Computed values

Fe3GaSi2 (P6/mmm), +1.6% biaxial strain in the (0001) plane, other dimensions held; AM05; density of states N(E) averaged over approximately E_F ± 0.4 eV 0.575 states/eV per atom; largest on-site spin moment 1.568 Bohr magnetons
ScCo4Al (F-43m), Ga substituting for Co, 1 in 16; PBEsol; unit-cell parameter a 6.687 Å; average bond length at the dopant site (6 nearest neighbors) 2.377 Å; relative change in volume per atom 1.744 %
Mg1 Mo1 O6 Sc2 (P1, #1); r2SCAN+U; volume per atom 11.3 Å3/atom
BaN (C2/m); r2SCAN+rVV10; net spin moment 0.00 μB per atom
1L SnSe2 in contact with Au(111); r2SCAN+rVV10; unrelaxed separation energy per unit area 0.725 J m-2; monolayer–substrate separation 2.552 Å; work function Φ of the contact 5.275 eV; shift of the vacuum level caused by the 2D overlayer -0.218 eV
Tc1 U2 (Cmmm, #65); r2SCAN; net spin moment 0.09 μB per atom
Fe5Ga2B2 (Cmce); r2SCAN; density of states at the Fermi energy 0.42 per eV per atom
Mo1 Pt2 Ti1 (P4/nmm, #129); r2SCAN; mass density 14.31 g/cm3; energy relative to the most stable decomposition products 105 meV per atom; cohesion energy 6.05 eV atom⁻¹; density of states at the Fermi level 0.85 per eV per atom
BiSiSe3 (R-3), (0001) surface, ending in 3 Se over Si; r2SCAN+rVV10; outward relaxation of surface Se atoms relative to the slab center 0.01 Å
Cu3Ga3Te4Se2 (C2), Ga vacancy, site 4c at 0.21 0.99 0.47, in the growth that favours it most; r2SCAN+rVV10 with HSE06 band edges (remark: further charges may be stable); defect formation energy at mid-gap 1.07 eV
Ge2 N1 Sr6 (P21/c, #14); r2SCAN; N quadrupolar coupling constant C_Q (absolute value) 0.403 MHz; highest ν_NQR(N) 0.373 MHz
perovskite HoGaO3; r2SCAN; centre of the most intense infrared absorption band 321 cm^-1; integrated intensity of the strongest infrared absorption band 904 km/mol; total IR intensity 3858 km/mol; highest LO frequency of the IR-active modes 662 cm^-1
(100)-oriented F6 Hg1 Pb2 surface (Immm, #71), 8.2-Å-thick slab; HISS+SOC; computed electronic band gap 5.01 eV
Cd1 S1 Te4 Zn4 (I-4, #82); revTPSS; computed electronic band gap 1.26 eV
Ag2 Mg3 Sc2 (C2/m, #12); r2SCAN; volume per atom 21.6 Å3/atom
Br1 Cl2 I1 Nb1 (Immm, #71); r2SCAN+rVV10; EFG V_zz (Nb) -3.95 ×10²¹ V/m²; asymmetry parameter of the electric field gradient at Nb 0.43; Nb quadrupolar coupling constant C_Q (absolute value) 30.5 MHz; highest ν_NQR(Nb) 5.01 MHz; EFG V_zz (I) -31.0 ×10²¹ V/m²; asymmetry parameter of the electric field gradient at I 0.04
NaZr2VF11 (C2/m); r2SCAN+U; pressure shift rate of the highest-frequency vibrational mode 7.9 cm-1/GPa; −d ln ω_max/d ln V 0.92; minimum phonon Gruneisen parameter with a low-frequency cutoff of 50 cm-1 -4.2; bulk modulus 73 GPa
Br5 Li3 Tl2 (C2/m, #12); HSE06; computed electronic band gap 3.96 eV
Cs1 I5 Mg1 Rb2 (Immm, #71); r2SCAN+D3(BJ)-ATM; static dielectric constant ε_0 7.2
Ba1 Bi2 O6 (P-31m, #162); r2SCAN; elastic stiffness c33 81.00 GPa; elastic stiffness c44 30.33 GPa; isotropic Poisson ratio (VRH) 0.318; v_L (polycrystal) 4.172 km/s; shear sound speed (polycrystalline) 2.157 km/s; Debye temperature derived from elastic moduli 276.7 K
C6H22N4OS3Sn (P-1, #2); r2SCAN+rVV10; distance to the convex hull 76 meV per atom; cohesion energy 3.88 eV atom⁻¹; mass density 1.80 g/cm3; formation enthalpy with spin-orbit coupling -0.300 eV atom⁻¹
1L antimonene in contact with Tl(0001); r2SCAN+rVV10; unrelaxed separation energy per unit area 0.498 J m-2; monolayer–substrate separation 3.06 Å; work function Φ of the contact 3.61 eV
Ba5P2O2 (Fmmm); r2SCAN+rVV10; C11 73.1 GPa; C12 17.1 GPa; C13 33.1 GPa; C22 71.7 GPa; C23 37.4 GPa; C33 68.3 GPa
Ta6MoPd (I4/mmm); r2SCAN; density of states at the Fermi level with spin-orbit coupling 0.50 per eV per atom
C1 La2 O5 (Ama2, #40); r2SCAN; C44 34.2 GPa; C55 57.7 GPa; C66 44.0 GPa
LaIr2Zn2B (P4/mmm), neutral La vacancy, 24-atom cell, from the pure elements; r2SCAN-L (remark: doubtful: it includes the strain energy of another functional's geometry); formation energy 3.37 eV
Al1 Bi2 Y6 (P-62m, #189); r2SCAN+rVV10; volume per atom 29.1 Å3/atom
Sc1 Si1 Zn1 (P63/mmc, #194); r2SCAN; ⟨q_Bader⟩(Sc) 1.48 e; ⟨q_Bader⟩(Zn) -0.38 e; ⟨q_Bader⟩(Si) -1.10 e
Ba5 Br2 O9 Ru2 (P63/mmc, #194); r2SCAN; electron occupation of the 4p subshell per bromine atom 5.8; occupied Br 4p band centre relative to the VBM -2.70 eV
Ag2 In7 Zn1 (I4/mmm, #139); r2SCAN; net spin moment 0.00 μB per atom
Pd8 Sb1 Sn2 (Immm, #71); r2SCAN; volume per atom 16.9 Å3/atom
F-43m ZnSe(111)A on P63/mmc InSe(0001); r2SCAN+rVV10; W_sep 0.358 J m-2; shortest interfacial contact distance 2.93 Å; interfacial dipole 0.494 eV